Computed values

crystal	space group	theory	result
Zn2Sb2Te5	P-3m1, #164	PBE+D3(BJ)	unit cell volume 244.9 Å³; number of atoms in the cell 9; volume per atom 27.22 Å³
FeRhCoGa	F-43m, #216	SevenNet-0 (machine-learned potential)	unit cell volume 205.7 Å³; number of atoms in the cell 16; volume per atom 12.86 Å³
CsSbTeSe	R3m, #160	r2SCAN+rVV10	unit cell volume (hexagonal axes) 424.7 Å³; number of atoms in the cell 12
NaMg3Al6Si6O18(BO3)3(OH)4	R3m, #160	DFT (r2SCAN)	unit cell volume (hexagonal axes, Z = 3) 1586 Å³
ordered Zr0.25Ti0.25Hf0.5O2	Immm, #71	DFT (PBEsol)	unit cell volume (24 atoms) 287.7 Å³; volume per atom 11.99 Å³
L12 PtNi3	-	DFT (r2SCAN)	unit cell volume (4 atoms) 47.61 Å³; volume per atom 11.90 Å³
Li4MoH4	I4/m	DFT (PBEsol)	unit cell volume (18 atoms) 169.0 Å³
Cd4Se2STe	Pm, #6	DFT-LDA	unit cell volume 219.7 Å³; number of formula units Z 1
bismuth selenide iodide (BiSeI)	Pnma, #62	DFT (PBEsol)	unit cell volume (12 atoms) 383.8 Å³
ordered PtSi1.25Ge0.75	P-43m, #215	DFT (PBEsol)	unit cell volume 200.2 Å³; number of atoms in the cell 12
FeRuPt4Ni4	P4mm	DFT (r2SCAN)	unit cell volume 130.3 Å³; number of formula units Z 1
HfZr3Ni2	P4mm, #99	AM05	unit cell volume 106.6 Å³; number of formula units Z 1
Ti4PAsBi2	P2/m, #10	DFT (r2SCAN)	unit cell volume 157.1 Å³; number of formula units Z 1
SrLa2Ag3Au3	P-62m, #189	PET-OMat-S (machine-learned potential)	unit cell volume (9 atoms) 228.2 Å³
PbSi2Ge3	Imm2, #44	hybrid DFT (HSE06)	unit cell volume 290.1 Å³; number of atoms in the cell 12; volume per atom 24.17 Å³
ZrCo5	F-43m, #216	MACE-MPA-0 (machine-learned potential)	unit cell volume 306.7 Å³; number of formula units Z 4; volume per atom 12.78 Å³